Calculated properties

HfNb2Ga [Cmcm, #63] by r²SCAN (remark: metallic, and in good metals electrons carry most of the heat) => B/G ratio 2.57, longitudinal sound velocity 4.83 km/s, transverse sound velocity 2.45 km/s, average acoustic velocity 2.74 km/s, θ_D 309 K, κ_min 0.78 W/m-K